{"formula": "Ag3SeF2(011) surface", "sg": "Immm", "case": "terminated by Ag over F", "xc": "DFT-r2SCAN", "E_vac − E_F [eV]": 5.0}
{"formula": "Heusler InPd2Lu(100) surface", "case": "terminated by LuIn over 2 Pd", "xc": "DFT-r2SCAN", "E_vac − E_F [eV]": 3.5}
{"formula": "ScSbTe(100) surface", "sg": "I4/mmm", "case": "10.3 Å film", "xc": "r2SCAN+D3(BJ)", "E_vac − E_F [eV]": 4.6}
{"formula": "Au3YCa2(110) surface", "sg": "Cmmm", "case": "terminated by half a plane of Au over Ca, Au and Y", "xc": "DFT-r2SCAN", "E_vac − E_F [eV]": 3.2}
{"formula": "CoI2", "case": "nanosheet", "xc": "DFT-r2SCAN", "E_vac − E_F [eV]": 6.0}
{"formula": "NiTa2S6", "case": "neutral S vacancy (next to 1 Ni) in a sheet, 27-atom cell", "xc": "SOGGA", "E_vac − E_F [eV]": 5.3}
{"formula": "Sc2CuSi3", "sg": "Fmmm", "case": "(111) surface", "xc": "DFT-r2SCAN", "E_vac − E_F [eV]": 4.4}
{"formula": "V10Si6C(0001) surface", "sg": "P-31m", "case": "terminated by half a plane of V over V3Si3", "xc": "DFT-r2SCAN", "E_vac − E_F [eV]": 3.7}
{"formula": "AlSc2(11-20) surface", "sg": "P63/mmc", "xc": "r2SCAN+rVV10", "E_vac − E_F [eV]": 3.8}
{"formula": "AlCo2Y2(001) surface", "sg": "Immm", "xc": "DFT-r2SCAN", "E_vac − E_F [eV]": 2.2}
{"formula": "Zr2HfN3(110) surface", "sg": "I4/mmm", "xc": "r2SCAN+rVV10", "E_vac − E_F [eV]": 2.2}
{"formula": "Ti2ReTl", "sg": "P4/nmm", "case": "(001) surface", "xc": "r2SCAN+rVV10", "E_vac − E_F [eV]": 4.0}
{"formula": "Cu3NiPt2", "case": "thin film exposing the (001) face, about 11 Å thick (on the ordered crystal's own axes)", "xc": "DFT-r2SCAN", "E_vac − E_F [eV]": 5.3}
{"formula": "Y11In6Ge4", "sg": "I4/mmm", "case": "(110) surface, ending in Y4In6Ge2 over Y4In", "xc": "DFT-r2SCAN", "E_vac − E_F [eV]": 3.9}
{"formula": "In4Ag2La3(001) surface", "sg": "C2/m", "case": "terminated by In over La", "xc": "DFT-r2SCAN", "E_vac − E_F [eV]": 3.5}
{"formula": "SnGaAg2Ba(001) surface", "sg": "Imm2", "case": "terminated by half a plane of Ag over Sn", "xc": "DFT-r2SCAN", "E_vac − E_F [eV]": 4.4}
{"formula": "Mn5VNb4(101) surface", "sg": "P4/mmm", "case": "8.8 Å film", "xc": "r2SCAN+rVV10", "E_vac − E_F [eV]": 3.8}
{"formula": "Co3Mn2Si(0001) surface", "sg": "P63/mmc", "xc": "DFT-r2SCAN", "E_vac − E_F [eV]": 4.3}
{"formula": "TlAuNa4(010) surface", "sg": "Fmmm", "case": "terminated by Na2Tl2 over 3 Na", "xc": "DFT-r2SCAN", "E_vac − E_F [eV]": 3.1}
{"formula": "Ru2CaAs2(100) surface", "sg": "I4/mmm", "case": "6.2 Å film", "xc": "DFT-PBEsol", "E_vac − E_F [eV]": 4.2}